Computed values

SCAN+rVV10 gives SbAuNiSn (space group P3m1) a unit cell volume (Z = 1) of 77.12 Å³ and a volume per atom of 19.28 Å³.

DFT-HSE06 predicts that In4AuSb2As3 (space group Imm2, orthorhombic) has a unit cell volume (Z = 2) of 599.5 Å³.

DFT-PBE gives alpha-aluminium fluoride (space group R-3c, rhombohedral) a unit cell volume (hexagonal axes, Z = 6) of 278.7 Å³.

AM05 predicts that Ti4AlC2O (space group P-6m2, hexagonal) has a unit cell volume (8 atoms) of 93.13 Å³.